Simulation summary

compound  symmetry  case  functional  remark  result
alpha-quartz silicon dioxide  P3<sub>2</sub>21  complex of B at the Si position and the Li interstitial  PBE0  -  charge-state transition level (+1/0) referenced to the VBM 1.08 eV
LiLuNiSn  F-43m  -  HSE06  -  calculated minimum direct energy gap 1.09 eV; calculated electronic band gap E<sub>g</sub> with SOC included 0.53 eV; calculated lowest direct energy gap with spin–orbit effects 1.06 eV
calcium scandium silicate garnet  -  -  r2SCAN  -  ω<sub>LO</sub>,max 982 cm^-1
In2Al2AsSb3  P-4m2  -  LDA  -  lowest zone-centre optic mode frequency (negative when imaginary) 35.24 cm^-1
Cs<sub>5</sub>H<sub>4</sub>F  C2/m  -  PET-MAD-S 1.6 (machine-learned potential)  -  atomic volume 31.0 Å³ per atom
C8H6I4  P-1  at 1.5 GPa  TASK  doubtful  electron band mass 2.91 m_e
SrGeOSe<sub>2</sub>  P2<sub>1</sub>2<sub>1</sub>2<sub>1</sub>  -  r2SCAN  -  Frohlich constant for electrons 1.84; conduction-band polaron binding energy 45 meV; effective mass of the electron polaron 0.52 m_e; Fröhlich coupling constant α for holes 3.11; E<sub>b</sub> (hole polaron) 76 meV; effective mass of the hole polaron 2.2 m_e
SrZnS<sub>2</sub>  Pca2<sub>1</sub>  -  r2SCAN  -  magnetic moment per atom 0.00 Bohr magnetons per atom